DFT results

Compound; Space group; Case; Functional; Remark; Result
amorphous (SiO2)0.66(TiO2)0.25(SrO)0.09; -; -; r2SCAN+rVV10; a learned potential made the glass; "S_vib at T = 300 K 1.92 k_B per atom; vibrational zero-point energy 93.7 meV per atom"
Ti2SnP; #160; -; r2SCAN meta-GGA; -; "energy above the convex hull 85 meV per atom; cohesive energy of the solid 4.82 eV per atom; electronic density of states at the Fermi level N(EF) 0.67 per eV per atom; unrenormalized Sommerfeld coefficient γ0 6.36 mJ/(mol K²); calculated density 5.66 g/cm^3; formation energy per atom including spin-orbit coupling -0.812 eV per atom"
BaFe2C2; #139; -3% biaxial strain in the (001) plane; PBEsol+DMFT; -; Sommerfeld constant 14.155 mJ/(mol K²)
Ni2Se3; R-3c; (0001) surface, 7.8 Å film; PBEsol+DMFT; -; Sommerfeld constant 12.465 mJ/(mol K²)